Simulation summary

[r2SCAN] MgAu4ZnAl2 (space group R-3m, No. 166): average Bader volume of Mg = 5.3 Å³, average Bader volume of Au = 24.4 Å³, average Bader volume of Zn = 11.3 Å³, average Bader volume of Al = 7.9 Å³
[r2SCAN] Sr2Rh12P7 (space group P-3, No. 147): average Bader volume of Sr = 15.3 Å³, average Bader volume of Rh = 15.4 Å³, average Bader volume of P = 13.5 Å³
[r²SCAN+rVV10] Bi2Te (space group I41/amd): average Bader volume of Bi = 32.1 Å³, average Bader volume of Te = 40.0 Å³
[r²SCAN+rVV10] C12H21BrO3 (space group P-1, No. 2): average Bader volume of C = 7.7 Å³, average Bader volume of H = 6.4 Å³, average Bader volume of O = 15.2 Å³, average Bader volume of Br = 34.7 Å³
[r2SCAN] barium hafnium sulfide (space group P4/mbm, No. 127): average Bader volume of Ba = 26.7 Å³, average Bader volume of Hf = 12.1 Å³, average Bader volume of S = 28.2 Å³
[r2SCAN] HfZn2In (space group P4/mmm, No. 123): average Bader volume of Hf = 15.7 Å³, average Bader volume of Zn = 17.0 Å³, average Bader volume of In = 21.1 Å³
[r2SCAN] TiMnRu2 (space group P4/mmm): average Bader volume of Ti = 8.9 Å³, average Bader volume of Mn = 10.7 Å³, average Bader volume of Ru = 18.3 Å³
[r²SCAN+rVV10] Tl2HgZrCl6 (space group R3, No. 146): average Bader volume of Tl = 31.3 Å³, average Bader volume of Hg = 46.9 Å³, average Bader volume of Zr = 11.6 Å³, average Bader volume of Cl = 31.8 Å³